DFT results

formula  space group  functional  result
Al2IrCo  Fm-3m  r2SCAN meta-GGA  mean Co Bader volume 14.3 Å3; mean Ir Bader volume 27.1 Å3; mean Al Bader volume 4.5 Å3
Zn6NiZr2  P-3m1  r2SCAN meta-GGA  mean Zr Bader volume 15.7 Å3; mean Ni Bader volume 14.5 Å3; mean Zn Bader volume 15.5 Å3
Pd2RhCa5  Pbam  r2SCAN meta-GGA  mean Ca Bader volume 15.8 Å3; mean Rh Bader volume 44.1 Å3; mean Pd Bader volume 41.2 Å3
Y8PTe3Se3  R-3m  r2SCAN+rVV10  mean Y Bader volume 19.4 Å3; mean P Bader volume 31.0 Å3; mean Te Bader volume 41.3 Å3; mean Se Bader volume 33.1 Å3
Sc4In5Al2  P2/m  r2SCAN meta-GGA  mean Sc Bader volume 13.1 Å3; mean In Bader volume 28.1 Å3; mean Al Bader volume 21.9 Å3
PaLaBa2As4  P2/m  r2SCAN+rVV10  mean Ba Bader volume 28.6 Å3; mean La Bader volume 23.0 Å3; mean Pa Bader volume 22.4 Å3; mean As Bader volume 36.7 Å3
yttrium fluoroselenide  Cmcm  r2SCAN meta-GGA  mean Y Bader volume 13.9 Å3; mean Se Bader volume 37.8 Å3; mean F Bader volume 14.0 Å3
Ga3Co  Pnma  r2SCAN meta-GGA  mean Co Bader volume 13.3 Å3; mean Ga Bader volume 14.7 Å3